According to r2SCAN+rVV10, GaGeTe2Y4 in No. 10 has a small-sphere absorption in water over the 400–700 nm range of 16 μm²/μm³ and a small-sphere absorption in water over the 700–1350 nm range of 9.8 μm²/μm³.